First-principles data

Crystal  Space group  Theory  Result
chalcopyrite CdGeAs₂  #122  r²SCAN  unit-cell volume (16 atoms) 404.2 Å³
HfNbCr  #74  r²SCAN  unit-cell volume 215.2 Å³; number of formula units Z 4
cubic AlP  -  GFN1-xTB (tight binding)  unit-cell volume 172.0 Å³; number of atoms in the cell 8
CaVB₄  #191  PBEsol  unit-cell volume 56.82 Å³; number of atoms in the cell 6